{"formula": "diamond cubic Si", "sg": "Fd-3m", "case": "Al(Si)-Sn(Si) pair", "xc": "r2SCAN", "lowest total energy found for defects 3.85 Å apart minus that of the nearest pair in the -1 charge state [eV]": -0.06, "lowest total energy found for defects 4.52 Å apart minus that of the nearest pair in the -1 charge state [eV]": -0.10, "lowest total energy found for defects 5.45 Å apart minus that of the nearest pair in the -1 charge state [eV]": -0.08}